Simulation summary

* double perovskite WZnSr2O6 (P21/c): r2SCAN conventional cell volume (Z = 2) 250.0 Å³, volume per atom 12.50 Å³
* CoCsBr3 (C2/m): r2SCAN+U+rVV10 conventional cell volume (20 atoms) 677.2 Å³
* CoSb2O6 (P42/mnm): PBE conventional cell volume (Z = 2) 211.3 Å³
* Pu2O2S (P63/mmc): r2SCAN conventional cell volume 179.5 Å³, number of formula units Z 2
* GaHgAg6 (P4/mmm): PBEsol+D3(BJ) conventional cell volume 130.1 Å³, number of atoms in the cell 8, volume per atom 16.27 Å³
* Li3H3As2 (Pm): r2SCAN conventional cell volume (8 atoms) 128.1 Å³
* LiVF5 (C2/c): PBE+U conventional cell volume 390.0 Å³, number of formula units Z 4, volume per atom 13.93 Å³
* VMgBaF6 (Cccm): r2SCAN+U conventional cell volume (Z = 4) 528.1 Å³
* Hf2CSi (Pmmn): PET-OMAD-S (machine-learned potential) conventional cell volume 122.7 Å³, number of formula units Z 2, volume per atom 15.34 Å³
* Sn2Cu3Ag2Pd (Pm): LDA conventional cell volume (8 atoms) 121.9 Å³
* berndtite (SnS2) (P-3m1): rev-vdW-DF2 conventional cell volume 69.02 Å³, number of formula units Z 1
* ZrAu (P4/nmm): PBEsol conventional cell volume 77.31 Å³, number of formula units Z 2
* VSnCsSe4 (P21): PBE conventional cell volume (14 atoms) 488.6 Å³
* Cs2CdSn3Se8 (P212121): LAK conventional cell volume 2042 Å³, number of formula units Z 4
* SnSiO4 (Cmmm): r2SCAN conventional cell volume 118.4 Å³, number of formula units Z 2
* V4GePN2 (P-6m2): r2SCAN-L conventional cell volume (Z = 1) 91.04 Å³
* NbVLi2S6 (R-3): SevenNet-l3i5 (machine-learned potential) conventional cell volume (hexagonal axes, Z = 3) 535.2 Å³
* GeSi2N4 (Pm): GFN1-xTB (tight binding) conventional cell volume (Z = 2) 165.4 Å³
* CrPtO2 (C2/m): PBE conventional cell volume (Z = 2) 90.29 Å³, volume per atom 11.29 Å³
* Ru2CeSi2 (I4/mmm): r2SCANh conventional cell volume (10 atoms) 173.5 Å³
* NH4AlGeO4 (I-4): r2SCAN conventional cell volume (Z = 2) 231.9 Å³
* Co3Ti2Lu (P4/mmm): PBEsol conventional cell volume (6 atoms) 83.27 Å³, volume per atom 13.88 Å³
* Nb8TeS3 (I4mm): rVV10 conventional cell volume 471.3 Å³, number of formula units Z 2
* MoNb2Ta4 (Cmmm): r2SCAN conventional cell volume 253.5 Å³, number of atoms in the cell 14